DFT results

ZnCdO2 [P4/mmm] by rev-vdW-DF2 -> conventional cell volume 49.10 Å³, number of formula units Z 1
Mn4WTi [P-3m1] by SevenNet-0 (machine-learned potential) -> volume of the conventional unit cell (12 atoms) 150.6 Å³, volume per atom 12.55 Å³
GaNiTa [P-62m] by SevenNet-l3i5 (machine-learned potential) (remark: doubtful: it relaxed to a cell whose proportions differ from the given one's by over 8%) -> unit cell volume (Z = 3) 129.3 Å³
Pb31GeSe32 [R3m] by DFT (LDA) -> volume of the conventional unit cell (hexagonal axes) 5265 Å³, number of atoms in the cell 192
rock-salt ZrN [Fm-3m] by DFT (PBEsol) -> volume of the conventional unit cell (Z = 4) 94.30 Å³, volume per atom 11.79 Å³
Cu2ZnSiSe2Te2 [C2] by DFT (LDA) -> unit cell volume (16 atoms) 365.1 Å³
alpha-tin monoselenide [Pnma] by rev-vdW-DF2 -> unit cell volume (Z = 4) 218.8 Å³
Li4AgBr5 [R3m] by DFT (r2SCAN) -> volume of the conventional unit cell (hexagonal axes, Z = 3) 782.4 Å³, volume per atom 26.08 Å³
ErCsS2 [P6_3/mmc] by PET-OMat-S (machine-learned potential) (remark: not the ground state) -> cell volume (Z = 2) 230.2 Å³
GaCuPtIr [F-43m] by r²SCAN+rVV10+SOC -> conventional cell volume 214.9 Å³, number of formula units Z 4
PbHgF6 [R-3] by DFT (r2SCAN) -> unit-cell volume (hexagonal axes, 24 atoms) 383.8 Å³
Cs2Ge3Cl8 [C2/m] by r²SCAN+rVV10 -> unit cell volume 812.8 Å³, number of formula units Z 2